DFT results

* FeNi2Cu (P4/mmm): r²SCAN DOS at the Fermi level 0.60 per eV per atom
* ZrBeSi (P63/mmc): r²SCAN D_calc 4.89 g cm⁻³, formation energy with respect to competing phases -106 meV per atom, energy of cohesion 5.50 eV atom⁻¹, electronic density of states at the Fermi level N(EF) 0.14 per eV per atom [expt.: density 4.95 g/cm³ (filled NiAs type, X-ray diffraction)]
* intermetallic Ti₃Cu₂Al₄ (C2/m, #12): GGA-PBEsol lowest ω_opt(Γ) (< 0 if imaginary) 104.8 cm⁻¹
* intermetallic YHfAu₄ (P4/mmm, #123): r²SCAN theoretical band gap with SOC 0.00 eV
* sellaite (magnesium fluoride): r²SCAN electron effective mass for density of states calculations 0.54 m_e, effective density of states in the conduction band at 300 K 9.9e+18 cm^-3, energy difference between the first and second conduction bands 4.99 eV, effective mass (holes) 3.3 m_e, DOS effective mass m*_DOS (holes) 3.1 m_e, effective DOS Nv (T = 300 K) 1.4e+20 cm^-3
* intermetallic CoPd₆Ag (P4/mmm, #123): r²SCAN (remark: metallic, and in good metals electrons carry most of the heat) B/G ratio 3.54, longitudinal acoustic velocity 4.51 km/s, transverse speed of sound 2.04 km/s, average elastic wave velocity vm 2.30 km/s, Debye temperature θD 279 K, minimum lattice thermal conductivity 0.79 W/(m K)
* barium aluminum germanide (BaAl₂Ge) (Pmmn, #59): r²SCAN atomic volume 24.9 Å³ per atom
* intermetallic LaTiSn (P4/nmm, #129): r²SCAN formation energy -0.59 eV atom⁻¹
* cadmium tin oxide (Cd₂Sn₃O₈) (C2/m, #12), temperature: 900, bands: hse06, carriers: electrons, doping: 19: perturbation theory (r2SCAN) ε∞ (AMSET input) 4.0
* cesium silver promethium iodide (Cs₂AgPmI₆) (P3̄m1, #164): r2SCAN+rVV10 shifted to the HSE06 gap long-wavelength index of refraction 2.02, ε_inf 4.10, refractive index n (λ = 589 nm) 2.11, long-wavelength Δn 0.009, birefringence at a wavelength of 589 nm 0.021, Abbe's number 15
* NbLa₂AsO₈ (I4̄m2, #119): GGA-PBEsol static dielectric constant ε0 11.9
* intermetallic V₂MoPt₈ (C2/m, #12): r²SCAN Vzz(V) -1.65 ×10²¹ V/m², EFG asymmetry (V) 0.97, absolute value of eQV_zz/h at the vanadium nucleus 2.07 MHz, highest nuclear quadrupole resonance frequency of vanadium 0.399 MHz, Vzz(Mo) 0.87 ×10²¹ V/m²
* lanthanum platinum nitride (La₃PtN) (Pnma, #62): r²SCAN average QTAIM charge of La 1.37 e, average QTAIM charge of Pt -2.29 e, average QTAIM charge of N -1.82 e
* intermetallic La₂ScZn₃ (P6₃/mmc, #194): r²SCAN lanthanum 5d occupation number per atom 2.8, mean energy of the filled lanthanum 5d states measured from the Fermi level -1.43 eV, lanthanum 4f occupation number per atom 0.2, mean energy of the filled lanthanum 4f states measured from the Fermi level -0.88 eV, scandium 3d occupation number per atom 1.9, mean energy of the filled scandium 3d states measured from the Fermi level -1.06 eV
* silver zinc chromium selenide (AgZnCr₄Se₈) (F4̄3m, #216), at 300 K: r²SCAN phonon frequency below which 50% of the heat is carried for a grain size of 100 nm 48 cm⁻¹, phonon frequency below which 90% of the heat is carried for a grain size of 100 nm 129 cm⁻¹
* barium iridium indium germanide (BaIrInGe) (P4/nmm, #129): r²SCAN unscreened free-electron (Drude) plasma energy 4.68 eV, minimum unscreened plasma energy over polarizations 1.22 eV, energy of the lowest-lying plasmon 10.41 eV, localized surface plasmon resonance quality factor −ε1/ε2 at 633 nm 0.37, αs (opaque sample) 43 %, visible light transmission (VLT) through a 10 nm film 42 %